| Compound | Space group | Method | Result |
|---|---|---|---|
| Zn9Mn4 | No. 217 | r2SCAN meta-GGA | G-modulus 43.7 GPa; modulus of elasticity 112 GPa; Poisson's ratio ν 0.28; crystallographic density Dx 7.21 g/cm³; K 86.5 GPa; Ranganathan–Ostoja-Starzewski anisotropy index 0.02 |
| PtFeV2N | No. 123 | r2SCAN meta-GGA | G-modulus 127 GPa; modulus of elasticity 318 GPa; Poisson's ratio ν 0.25; crystallographic density Dx 10.2 g/cm³; K 208 GPa; Ranganathan–Ostoja-Starzewski anisotropy index 0.09 |
| GaCu3S4 | No. 121 | r2SCAN meta-GGA | G-modulus 25 GPa; modulus of elasticity 69 GPa |
| CaPdSn | Pnma | r2SCAN meta-GGA | G-modulus 26.2 GPa; modulus of elasticity 70.3 GPa; Poisson's ratio ν 0.34; crystallographic density Dx 6.48 g/cm³; K 72.0 GPa; Ranganathan–Ostoja-Starzewski anisotropy index 0.66 |
| AuZrHf | No. 123 | r2SCAN meta-GGA | G-modulus 55.6 GPa; modulus of elasticity 147 GPa; Poisson's ratio ν 0.32; crystallographic density Dx 12.5 g/cm³; K 135 GPa; Ranganathan–Ostoja-Starzewski anisotropy index 0.68 |
| BaTeO3 | No. 76 | r2SCAN meta-GGA | G-modulus 16 GPa; modulus of elasticity 41 GPa |
| Ga4Ir2Sc3 | No. 12 | r2SCAN meta-GGA | G-modulus 55.8 GPa; modulus of elasticity 146 GPa; Poisson's ratio ν 0.31; crystallographic density Dx 8.65 g/cm³; K 121 GPa; Ranganathan–Ostoja-Starzewski anisotropy index 0.74 |
| CoZr2B6 | No. 55 | r2SCAN meta-GGA | G-modulus 200 GPa; modulus of elasticity 467 GPa; Poisson's ratio ν 0.17; crystallographic density Dx 6.05 g/cm³; K 232 GPa; Ranganathan–Ostoja-Starzewski anisotropy index 0.17 |
| rock-salt GeS | Fm-3m | r2SCAN meta-GGA | G-modulus 54 GPa; modulus of elasticity 128 GPa |
| NiBaP2O7 | No. 62 | r2SCAN+rVV10 | G-modulus 27 GPa; modulus of elasticity 67 GPa |
| BPSe4 | No. 82 | r2SCAN meta-GGA | G-modulus 22.9 GPa; modulus of elasticity 55.5 GPa; Poisson's ratio ν 0.21; crystallographic density Dx 4.27 g/cm³; K 31.2 GPa; Ranganathan–Ostoja-Starzewski anisotropy index 1.7 |
| Cu2HgO4 | I41/a | r2SCAN+U | G-modulus 43 GPa; modulus of elasticity 118 GPa |
| Mg14NiMnO16 | Pmmm | r2SCAN+U | G-modulus 127 GPa; modulus of elasticity 305 GPa; Poisson's ratio ν 0.20; crystallographic density Dx 3.92 g/cm³; K 169 GPa; Ranganathan–Ostoja-Starzewski anisotropy index 0.13 |
| YZr2Al6 | P6/mmm | r2SCAN meta-GGA | G-modulus 76.4 GPa; modulus of elasticity 183 GPa; Poisson's ratio ν 0.20; crystallographic density Dx 4.25 g/cm³; K 100 GPa; Ranganathan–Ostoja-Starzewski anisotropy index 0.26 |
| InPtRh2 | No. 123 | r2SCAN meta-GGA | G-modulus 80.4 GPa; modulus of elasticity 215 GPa; Poisson's ratio ν 0.33; crystallographic density Dx 13.9 g/cm³; K 216 GPa; Ranganathan–Ostoja-Starzewski anisotropy index 1.0 |
| AlCrV3 | No. 12 | r2SCAN meta-GGA | G-modulus 67.0 GPa; modulus of elasticity 171 GPa; Poisson's ratio ν 0.28; crystallographic density Dx 5.61 g/cm³; K 128 GPa; Ranganathan–Ostoja-Starzewski anisotropy index 0.13 |